DFT results

According to r2SCAN with HSE06 band edges, AgIn(SO4)2 (space group C2/m) (remark: only lower bounds) has an n-type doping limit below the CBM of 2.14 eV.
According to r2SCAN with HSE06 band edges, gallium sesquisulfide (space group Imm2, orthorhombic) (remark: only lower bounds) has an n-type doping limit below the CBM of 0.18 eV.